DFT results

Task: estimate the DFT (r2SCAN) result for a (10-10) slab of AlTa2C MAX phase.
Answer: hydrogen adsorption energy calculated with the r²SCAN functional -0.51 eV

Task: estimate the DFT (r2SCAN) result for a (100) slab of RuZr5Sb2 (space group I4/mcm).
Answer: hydrogen adsorption energy calculated with the r²SCAN functional -1.09 eV